LiAlO2 [No. 122] by r²SCAN+rVV10 => relative energy of the α-NaFeO2-type phase -47 meV per atom
Sc2Ir5SiB2 [No. 127] by DFT-r2SCAN => heat of formation -0.93 eV/atom
Ba3MnSb2O6 [No. 164] by DFT-r2SCAN => magnetization M 0.37 μB/atom
RbPrSe2 [No. 166], +1.6% biaxial strain in the (10-10) plane by DFT-PBEsol => magnetization M 0.50 μB/atom
NdHoH2Cl4 [No. 187] by r²SCAN+rVV10 => valence-band hole effective mass within the ab plane 3.5 m₀, mh* along c 8.2 m₀
Ni6AgAl [No. 123] by DFT-r2SCAN => mean interband ε″ (800–2500 nm) 48
PdPt2Ag [P4/mmm] by DFT-r2SCAN => reflectance at a wavelength of 450 nm 66 %, reflectance at a wavelength of 550 nm 69 %, reflectance at a wavelength of 633 nm 73 %, reflectance at a wavelength of 650 nm 74 %
C5H3At2N [Fmm2] by BEEF-vdW => heat of formation 0.06 eV/atom
CaTi3(BO3)4 [No. 5] by r²SCAN+U shifted to the HSE06 gap => long-wavelength refractive index 1.96, clamped-ion dielectric permittivity ε(∞) 3.86, refractive index n (λ = 589 nm) 1.84, birefringence Δn at long wavelengths 0.073, optical anisotropy Δn (589 nm) 0.194, direct absorption onset at α = 1 μm⁻¹ 1.57 eV
Ga2Al3P3Bi2 [No. 44] by DFT-PBEsol => compression modulus 63 GPa
Hf2NiCu3 [P4mm] by DFT-r2SCAN => C11 196 GPa, C12 143 GPa, C13 117 GPa, C33 263 GPa, C44 62.7 GPa, C66 120 GPa
TiCo3Pt5 [Imm2] by EAM (force field) => mean atomic volume 13.8 Å³/atom